Calculated properties

| Compound | Space group | Case | Theory | Result | experimental value |
|---|---|---|---|---|---|
| Zn<sub>5</sub>AgNi | P4/mmm, no. 123 | - | MACE-MPA-0 (machine-learned potential) | lowest optical phonon at the zone centre (negative if imaginary) 60.97 cm⁻¹ | - |
| P213 FeSi(100) on P42/mnm SnO2(100) | - | - | r2SCAN+rVV10 with HSE06 band edges | valence offset (film less substrate) 2.48 eV; conduction offset (film less substrate) 1.08 eV | - |
| SiP (silicon phosphide) | C2/m, no. 12 | - | r2SCAN+rVV10 | energy above hull 0.0 meV/atom; cohesive energy 4.35 eV/atom; density 2.37 g/cm³ | SiP (Cmc21): density = 2.4 g/cm³ (powder) |
| CuCo<sub>2</sub>Zr<sub>3</sub> | P4/mmm, no. 123 | (001) biaxial strain, ε = +1% | MACE-MPA-0 (machine-learned potential) | energy relative to the unstrained cell 1.369 meV/atom; mean in-plane stress, positive in tension 1.326 GPa | - |